With DFT (r2SCAN), we obtain for RbPuO(AsO4) (C2/c) a volume per atom of 16.9 Å3/atom.
With r2SCAN + spin-orbit coupling, we obtain for electron carriers in triclinic AgBSe2 (P-1) a largest ratio of power factor to scattering time at 300 K of 4.4 ×10¹⁰ W/(m K² s), a largest ratio of power factor to scattering time at 600 K of 13 ×10¹⁰ W/(m K² s) and a largest ratio of power factor to scattering time at 900 K of 22 ×10¹⁰ W/(m K² s).
Calculations on Rb2NaMgF6 (Fm-3m) with DFT (r2SCAN) yield an Im ε_inter at ħω = 3 eV of 0.00 and an Im ε_inter at ħω = 5 eV of 0.00.
With DFT (r2SCAN), we obtain for monoclinic Ce3Pu2TaN6 (C2/m) a net magnetic moment μ of 0.02 Bohr magnetons per atom.
Calculations on PtInAl (Pnma) with DFT (r2SCAN) yield a N_5d(E_F) of Pt in states/(eV·Pt atom) of 0.21, a N_5s(E_F) of In in states/(eV·In atom) of 0.10, a N_5p(E_F) of In in states/(eV·In atom) of 0.24 and a N_3p(E_F) of Al in states/(eV·Al atom) of 0.26.
Calculations on Ag2HgSnTe3S (Cm) with r2SCAN+rVV10 with HSE06 band edges yield a p-type doping limit above the VBM of 0.11 eV and an n-type Fermi-level limit below the conduction band edge of 0.04 eV.
With DFT (r2SCAN), we obtain for LaScAl2 (P4/mmm) an occupation n_3p per Al atom of 2.2 and an Al 3p-band center vs. E_F (occupied states) of -2.14 eV.
With DFT (r2SCAN), we obtain for monoclinic La2Bi4O9 (C2) a calculated electronic band gap E_g in the nonpolar reference state of 1.65 eV.
Calculations on cubic Laves phase MgZn2 with DFT (r2SCAN) yield a real permittivity ε′ at 633 nm of -27 and an imaginary dielectric function ε_2(633 nm) of 43.
With DFT (r2SCAN), we obtain for LiYbAlF6 (P-31c) an occupation n_5d per Yb atom of 0.6, an occupied Yb 5d band center relative to the valence band maximum of -9.81 eV, an occupation n_4f per Yb atom of 14, an occupied Yb 4f band center relative to the valence band maximum of -0.04 eV, an occupation n_3p per Al atom of 0.5 and an occupied Al 3p band center relative to the valence band maximum of -10.77 eV.
Calculations on a H interstitial in monoclinic GaAl3N4 (Cm) (growth conditions most conducive to defect formation) with r2SCAN with HSE06 band edges yield a defect formation energy E^f for a mid-gap Fermi level of 2.33 eV.
Calculations on monoclinic Ni6Zn5Al (P2/m) with PBEsol+DMFT at 600 K with a fixed double counting yield a magnetic-ion character at the poorer band edge in DMFT, set to 0 if gapless or if a wide band determines the gap of 0.00 %.
With DFT (r2SCAN), we obtain for trigonal TiNb3Cr8 (P3m1) an E_form of 0.14 eV atom⁻¹.
With r2SCAN+rVV10, we obtain for Tl2SnI4 (Cmmm) a valence-band separation E_v1 − E_v2 of 0.73 eV.
With r2SCAN shifted to the HSE06 gap + spin-orbit coupling, we obtain for Rb3Bi2Br3Cl6 (P321) a n(E ⊥ c) at 589 nm of 2.10 and a refractive index n in the crystallographic c direction at λ = 589 nm of 2.14.
Calculations on hexagonal Gd3NiAlS7 (P6_3) with DFT (r2SCAN) yield a largest sphere-integrated spin magnetic moment of 6.98 Bohr magnetons and an energy of the most stable non-altermagnetic spin configuration with respect to the most stable altermagnetic one of -0.9 meV per magnetic atom.